{"compound": "α-silver gallium oxide", "method": "Slack's formula on r2SCAN's elastic constants", "lattice thermal conductivity estimated with the Slack equation at 300 K [W/(m K)]": 4.03}
{"compound": "MgCu4Ga", "space_group": "F-43m", "method": "DFT-r2SCAN", "shear modulus [GPa]": 34.9, "modulus of elasticity [GPa]": 95.3, "Poisson coefficient": 0.37, "crystal density [g/cm³]": 7.19, "B [GPa]": 118, "universal elastic anisotropy (A_U)": 0.48}
{"compound": "ZnInGeN3", "space_group": "P21", "method": "DFT-r2SCAN", "theoretical band gap E_g [eV]": 1.22}
{"compound": "KAg2", "space_group": "P63/mmc", "method": "DFT-r2SCAN", "shear modulus [GPa]": 17.3, "modulus of elasticity [GPa]": 45.1, "Poisson coefficient": 0.30, "crystal density [g/cm³]": 5.86, "B [GPa]": 38.2, "universal elastic anisotropy (A_U)": 0.07}